First-principles data

Task: estimate the DFT (r2SCAN) result for SnB4O7 (space group P2/c).
Answer: cell volume V (24 atoms) 260.2 Å³ and volume per atom 10.84 Å³

Q: What does mBEEF give for Ir2CoPtGe4Si4 (space group P2/m)?
A: The cell volume V is 184.9 Å³ and the number of atoms in the cell is 12.

Task: estimate the DFT (r2SCAN) result for Ti2PtGa2 (space group P4/mbm).
Answer: cell volume V (Z = 2) 157.5 Å³

Task: estimate the DFT (PBE) result for fcc Ta.
Answer: cell volume V 75.36 Å³, number of atoms in the cell 4 and volume per atom 18.84 Å³

Task: estimate the DFT (r2SCAN) result for tetragonal ordered BeSe0.5Te0.5 (space group I-42d, no. 122).
Answer: cell volume V (16 atoms) 317.7 Å³ and volume per atom 19.85 Å³

Task: estimate the r²SCAN+U result for orthorhombic MoF4 (space group Cmmm, no. 65).
Answer: cell volume V 114.5 Å³, number of atoms in the cell 10 and volume per atom 11.45 Å³

Task: estimate the DFT (r2SCAN) result for monoclinic BiNbO4 (space group C2/c, no. 15).
Answer: cell volume V (Z = 4) 316.5 Å³

Task: estimate the DFT (PBEsol) result for tetragonal Ag2AuSbTe4 (space group I-42m, no. 121).
Answer: cell volume V (Z = 2) 507.9 Å³

Task: estimate the DFT (PBEsol) result for rhombohedral Sb3Ga2N4As (space group R3m, no. 160).
Answer: cell volume V (hexagonal axes, 30 atoms) 548.8 Å³ and volume per atom 18.29 Å³

Task: estimate the hybrid DFT (HSE06) result for monoclinic PbCd3Se2Te2 (space group Cm, no. 8).
Answer: cell volume V 430.6 Å³ and number of atoms in the cell 16

Task: estimate the DFT (r2SCAN) result for orthorhombic Y3AlO6 (space group Pnnm, no. 58).
Answer: cell volume V 459.2 Å³, number of formula units Z 4 and volume per atom 11.48 Å³

Q: What does hybrid DFT (HSE06) give for monoclinic InSe3 (space group P2/c, no. 13)?
A: The cell volume V is 571.4 Å³ and the number of atoms in the cell is 16.